Computed values

- trigonal HfZr₄TaN₆ (P3m1): LDA formation energy -2.0 eV/atom
- CaCoCH (P4/nmm): r²SCAN formation energy -0.2 eV/atom
- orthorhombic NbPtGe (Pnma): r²SCAN formation energy -0.6 eV/atom
- tetragonal Y₂PdPt₄Ga₃ (P-4m2): r²SCAN formation energy -1.0 eV/atom
- hexagonal Mg₃IrNi₂In₃ (P-62m): PBEsol formation energy -0.2 eV/atom
- Th6Mn23-type Y6Fe23 (Fm-3m): r²SCAN formation energy 0.0 eV/atom
- rhombohedral Ba₂HgO₃ (R-3m): r²SCAN formation energy -2.1 eV/atom
- orthorhombic La₂Pt₈Ge (Amm2): r²SCAN formation energy -0.9 eV/atom
- WMoIrAl (Pmmm): PET-OMat-S (machine-learned potential) formation energy -0.3 eV/atom
- orthorhombic SrInSn₃ (Pnma): r²SCAN formation energy -0.3 eV/atom
- Ca2Rh5B2Bi (P4/mbm): r²SCAN formation energy -0.6 eV/atom
- trigonal RbNaRhF₆ (P312): HSE06 formation energy -2.3 eV/atom